First-principles data

HSEsol+SOC gives Mo₂HfWS₈ (space group P6̄m2) (cell parameters taken from WTiMo₂S₈) a calculated energy gap of 0.0 eV.